C10H9NO (P21) was studied in r2SCAN+rVV10, where its electron effective mass m* equals 3.60 mₑ. CsPbBiI6 (P312) was studied in DFT (r2SCAN), where its electron effective mass m* equals 0.70 mₑ.